Crystal; Symmetry; Method; Cell volume [Å³]; Number of atoms in the cell; Volume per atom [Å³]
Pt2 Rh1; I4₁/amd; PBEsol; 348.0; 24; 14.50